First-principles data

| Compound | Symmetry | System | Method | Remark | Result |
|---|---|---|---|---|---|
| inverse Heusler Mn$_2$RuSn | F$\bar{4}$3m, no. 216 | - | HSE06 | - | density of states within about 0.2 eV of the Fermi level 0.285 states/eV per atom; spin polarisation near the Fermi level 49.21 %; largest spin moment on one atom 4.228 μB |
| CoIrAl$_2$Cu$_2$ | C2/m, no. 12 | - | r2SCAN | doubtful: the cells may differ in a second way, such as a distortion that only some of them made, so their differences needn't come from the stated change | density of states within about 0.2 eV of the Fermi level 0.467 states/eV per atom |
| BaLaTi2O6 | P4/mmm | at 10 GPa | BLYP | - | density of states within about 0.2 eV of the Fermi level 0.258 states/eV per atom |
| CoCu$_7$ | P$\bar{6}$m2, no. 187 | - | OFR2 | - | density of states within about 0.2 eV of the Fermi level 0.502 states/eV per atom; spin polarisation near the Fermi level -35.66 %; largest spin moment on one atom 1.445 μB |
| W$_2$IrPt | Cmmm, no. 65 | - | WC | - | density of states within about 0.2 eV of the Fermi level 0.601 states/eV per atom; mean Fermi velocity 4.741 10⁵ m/s |
| Lu$_2$InGe | Amm2, no. 38 | - | r2SCAN+SOC | - | density of states within about 0.2 eV of the Fermi level 0.523 states/eV per atom; mean Fermi velocity 4.658 10⁵ m/s |
| Zr2RuIn | P4/mmm | at 8 GPa | PBEsol | - | density of states within about 0.2 eV of the Fermi level 0.771 states/eV per atom; mean Fermi velocity 2.750 10⁵ m/s |
| MnZnGa | P4/nmm, no. 129 | - | HSE06 | - | density of states within about 0.2 eV of the Fermi level 0.343 states/eV per atom; spin polarisation near the Fermi level -20.61 %; largest spin moment on one atom 4.241 μB |
| SrPbP | P4/nmm | - | PBEsol | - | density of states within about 0.2 eV of the Fermi level 0.262 states/eV per atom; shear modulus (Hill average) 22.84 GPa; Young's modulus (Hill average) 58.05 GPa; elastic constant C11 70.57 GPa; elastic constant C12 46.41 GPa; elastic constant C13 14.38 GPa |
| Hf$_4$AuGeC$_2$ | P$\bar{6}$m2, no. 187 | biaxially strained by -3% in the (0001) plane | MVS | - | density of states within about 0.2 eV of the Fermi level 0.439 states/eV per atom |
| HfVGa | P4/nmm, no. 129 | - | r2SCAN | - | density of states within about 0.2 eV of the Fermi level 0.783 states/eV per atom |
| Zr$_2$CoPtCu$_2$In$_2$ | P$\bar{4}$m2, no. 115 | - | r2SCAN | - | density of states within about 0.2 eV of the Fermi level 0.338 states/eV per atom; spin polarisation near the Fermi level -26.60 %; shear modulus (Hill average) 50.96 GPa; Young's modulus (Hill average) 136.3 GPa; elastic constant C11 229.0 GPa; elastic constant C12 61.65 GPa |
| Au2Cu13 | P-1 | (010) surface, 10.8 Å film | AM05 | - | density of states within about 0.2 eV of the Fermi level 0.281 states/eV per atom |
| TiMnCoPt | Pmmm | - | PBEsol | - | density of states within about 0.2 eV of the Fermi level 0.957 states/eV per atom; mean Fermi velocity 2.888 10⁵ m/s; spin polarisation near the Fermi level -30.32 %; largest spin moment on one atom 2.847 μB; orbital moment of the most magnetic element 0.051 μB; shear modulus (Hill average) 58.02 GPa |
| CuSiP2 | I-42d | - | PBEsol+SOC | - | density of states within about 0.2 eV of the Fermi level 0.544 states/eV per atom |
| TaRhCoPt | Pmmm, no. 47 | under uniaxial strain of -1% in the [001] direction | PBEsol | - | density of states within about 0.2 eV of the Fermi level 0.528 states/eV per atom; mean Fermi velocity 3.282 10⁵ m/s; spin polarisation near the Fermi level -20.50 %; largest spin moment on one atom 0.655 μB; magnetocrystalline anisotropy (positive for an easy axis) 0.002 meV/atom; magnetocrystalline anisotropy per volume (positive for an easy axis) 0.021 MJ/m³ |
| NbVB | I4/mmm, no. 139 | (001)-oriented surface, film thickness 19.5 Å | r2SCAN+D3(BJ) | - | density of states within about 0.2 eV of the Fermi level 0.643 states/eV per atom |
| TaWNb$_2$C$_4$ | P3m1, no. 156 | - | r2SCAN+SOC | - | density of states within about 0.2 eV of the Fermi level 0.619 states/eV per atom |
| VAu$_4$ | I4/mmm, no. 139 | biaxially strained by +3% in the (001) plane | HSE03 | - | density of states within about 0.2 eV of the Fermi level 0.479 states/eV per atom; energy relative to the unstrained cell 9.926 meV/atom; mean in-plane stress, positive in tension 2.991 GPa |
| SrNiCu$_2$ | R3m, no. 160 | - | MGGAC | - | density of states within about 0.2 eV of the Fermi level 0.450 states/eV per atom; mean Fermi velocity 5.498 10⁵ m/s |
| B2 RhAl | - | - | HSE03 | - | density of states within about 0.2 eV of the Fermi level 0.193 states/eV per atom; mean Fermi velocity 7.412 10⁵ m/s |
| delta1-MoN | - | [1$\bar{1}$00]–[11$\bar{2}$0] shear strain: +0.75% | SCAN+rVV10 | - | density of states within about 0.2 eV of the Fermi level 0.522 states/eV per atom; mean Fermi velocity 6.611 10⁵ m/s; energy relative to the unstrained cell 0.460 meV/atom; shear stress 1.748 GPa |
| SrCa$_2$In$_2$Ge | Cmcm, no. 63 | (010)-oriented surface, film thickness 11.7 Å | rev-vdW-DF2 | - | density of states within about 0.2 eV of the Fermi level 0.468 states/eV per atom |
| ZrTaSTe$_3$ | P3m1, no. 156 | +3% equibiaxial strain in (0001), other strain components zero | LDA | - | density of states within about 0.2 eV of the Fermi level 0.709 states/eV per atom |